formula & space group & method & remark & result \\
\hline
CaPbHfTiO$_{6}$ & P-42$_{1}$m & PBEsol+U & - & volume of the conventional unit cell 250.5 Å³; number of formula units Z 2 \\
Ti$_{4}$C$_{3}$O & R-3m & r²SCAN & - & volume of the unit cell (hexagonal axes) 242.6 Å³; number of atoms in the cell 24 \\
beta-PbO & Pbcm & r2SCAN+rVV10 & - & conventional cell volume 153.7 Å³; number of formula units Z 4 \\
NaRb$_{2}$TlCl$_{6}$ & R-3 & vdW-DF3-opt1 & - & conventional cell volume (hexagonal axes) 848.9 Å³; number of formula units Z 3 \\
zinc telluride & P4/nmm & r2SCAN+rVV10+SOC & - & volume of the conventional unit cell (Z = 2) 110.3 Å³ \\
Re2Ni3Ge & P-3m1 & r²SCAN & - & cell volume V (Z = 2) 151.6 Å³; volume per atom 12.63 Å³ \\
Sr$_{4}$CaZn & P4/mmm & r2SCAN+D3(BJ) & - & cell volume V (Z = 1) 260.7 Å³ \\
Na$_{2}$TiWO$_{6}$ & P4/mmm & r²SCAN & - & cell volume (Z = 1) 115.8 Å³ \\
Au$_{4}$Ag & I4/m & EAM (force field) & - & cell volume V (10 atoms) 168.4 Å³ \\
cadmium diiodide & R3m & PBE+D3(BJ) & - & cell volume V (hexagonal axes, 54 atoms) 1915 Å³ \\
Cr2MoCN2 & #38 & MACE-MPA-0 (machine-learned potential) & - & cell volume V 105.5 Å³; number of formula units Z 2 \\
TiTaO$_{4}$ & I4$_{1}$md & GGA-PBEsol & - & volume of the unit cell 266.7 Å³; number of formula units Z 4 \\
zinc blende cadmium(II) selenide & F-43m & RPBE & - & volume of the unit cell 248.7 Å³; number of formula units Z 4 \\
LaB$_{4}$N$_{5}$ & Pmn2$_{1}$ & r2SCAN+rVV10 & - & volume of the unit cell 216.0 Å³; number of atoms in the cell 20 \\
HfZr$_{3}$SiC$_{2}$ & Cmcm & r²SCAN & - & cell volume V 448.1 Å³; number of formula units Z 4 \\
Pb$_{2}$CdBeS$_{4}$ & P3m1 & r2SCAN+rVV10 & - & volume of the unit cell 205.0 Å³; number of atoms in the cell 8 \\
alpha-disodium disulfide & - & PET-OMAD-S (machine-learned potential) & - & volume of the conventional unit cell (12 atoms) 265.8 Å³ \\
ScZrGa & I4mm & HSE & - & volume of the conventional unit cell (Z = 2) 123.6 Å³; volume per atom 20.60 Å³ \\
V2MoO8 & C2 & GGA-PBEsol & - & unit cell volume 560.5 Å³; number of formula units Z 4; volume per atom 12.74 Å³ \\
ZnPt$_{2}$O$_{5}$ & C2/m & HSE & - & unit cell volume (32 atoms) 416.3 Å³ \\
NbPt2 & I4/mmm & PET-OMat-S (machine-learned potential) & - & volume of the conventional unit cell 99.30 Å³; number of formula units Z 2 \\
elemental sulfur & P4$_{2}$/mnm & HSE06+D3(BJ) & doubtful: differences from other cells or methods may come from unequal k-meshes, smearings or other settings & cell volume V (4 atoms) 84.90 Å³ \\
PbSn & R-3m & MACE-MPA-0 (machine-learned potential) & - & volume of the unit cell (hexagonal axes) 179.1 Å³; number of atoms in the cell 6; volume per atom 29.86 Å³ \\
LaTaN$_{2}$O & Fmm2 & r²SCAN & - & conventional cell volume (Z = 8) 529.1 Å³ \\
Au$_{2}$P$_{2}$TeSe$_{3}$ & P1 & r2SCAN+D3(BJ) & - & conventional cell volume (8 atoms) 196.6 Å³ \\
Zn2SiO4 & Imma & GGA-PBEsol & - & unit cell volume (Z = 4) 273.5 Å³ \\
ZrV$_{3}$ & Fm-3m & GGA-PBE & - & volume of the conventional unit cell (Z = 4) 249.8 Å³ \\
silver diphosphide & P2$_{1}$/c & GGA-PBEsol & - & volume of the unit cell 219.8 Å³; number of formula units Z 4 \\
Rb$_{2}$HgPu$_{3}$O$_{12}$ & P-1 & r2SCAN+U & - & unit-cell volume 315.7 Å³; number of formula units Z 1 \\
CdZn$_{2}$S$_{3}$ & Cc & r²SCAN & - & cell volume V (24 atoms) 511.4 Å³; volume per atom 21.31 Å³ \\
K$_{2}$TiS$_{3}$ & C2/c & r2SCAN+rVV10 & - & unit cell volume 622.8 Å³; number of formula units Z 4 \\
SrCd2Bi2 & P-3m1 & HSE & - & volume of the unit cell 163.8 Å³; number of formula units Z 1 \\